compound, symmetry, functional, result
monoclinic Cd₂Mg₂Se₃Te, C2, WC, unit cell volume (16 atoms) 458.3 Å³
tetragonal lanthanum palladium indium silicide (La₂Pd₄In₃Si), P-4m2, PBEsol, unit cell volume (Z = 1) 212.7 Å³; volume per atom 21.27 Å³
hexagonal sodium calcium aluminum silicide (NaCa₂Al₃Si₃), P-62m, r2SCAN, unit cell volume (9 atoms) 204.0 Å³; volume per atom 22.67 Å³
orthorhombic intermetallic Zr₂Zn₃Ga, Pmm2, MACE-MPA-0 (machine-learned potential), unit cell volume (Z = 1) 104.5 Å³; volume per atom 17.41 Å³
orthorhombic intermetallic MgPd₅, Cmmm, AM05, cell volume (Z = 2) 175.7 Å³
orthorhombic CSi, Pmma, PBEsol, cell volume (8 atoms) 84.97 Å³
BaTaNbO6, Cm, PBEsol, cell volume V 278.6 Å³; number of formula units Z 2
Ag3Co4Si4, I-43m, MS-B86bl, unit cell volume (Z = 2) 317.7 Å³